Computed values

K3BS3 (space group P21/m) by PBE => density ρ 1.91 g/cm3, cohesive energy of the solid 3.62 eV/atom
Ca2ThSe6 (space group I41/amd), spin polarisation off by r2SCAN+rVV10 => density ρ 5.53 g/cm3, cohesive energy of the solid 4.56 eV/atom, D(EF) 0.361 per eV per atom
La2GeBr2 (space group P-3m1) by r2SCAN+rVV10 => density ρ 5.09 g/cm3, E_compound − E_competing phases -6 meV/atom, cohesive energy of the solid 4.83 eV/atom
MgZnSi2O6 (space group C2/c) by PBE => density ρ 3.53 g/cm3, E_compound − E_competing phases 17 meV/atom, cohesive energy of the solid 5.56 eV/atom
K3HTe (space group Pm-3m) by vdW-DF3-opt2 => density ρ 2.78 g/cm3, E_compound − E_competing phases -31 meV/atom
CaNb2N2 (space group P63/mmc) by r²SCAN => density ρ 6.19 g/cm3, E_compound − E_competing phases 67 meV/atom, cohesive energy of the solid 6.02 eV/atom, D(EF) 0.24 per eV per atom
cadmium aluminate (space group I-4) by r²SCAN => density ρ 4.10 g/cm3, E_compound − E_competing phases 62 meV/atom, cohesive energy of the solid 5.46 eV/atom
Fe2Ge3As3 (space group C2) by r²SCAN => density ρ 5.48 g/cm3, cohesive energy of the solid 3.58 eV/atom
lithium metaborate (space group Pnma) by r²SCAN => density ρ 2.16 g/cm3, E_compound − E_competing phases 22 meV/atom, cohesive energy of the solid 5.90 eV/atom; vs lab value: LiBO2 (P21/c): density = 2.18 g/cm³
ScCrB4 (space group P6/mmm) by r²SCAN => density ρ 4.41 g/cm3, cohesive energy of the solid 6.03 eV/atom, D(EF) 0.275 per eV per atom
NH4H2PS2 (space group Cmme) by r2SCAN+D4 => density ρ 1.56 g/cm3, E_compound − E_competing phases -53 meV/atom
RhCuAl2 (space group P4/mmm) by PBEsol => density ρ 7.022 g/cm3, avg. NN distance rNN 2.566 angstrom, a-axis length 2.961 angstrom, c 5.945 angstrom, average distance from the Rh site to its 8 nearest neighbors 2.571 angstrom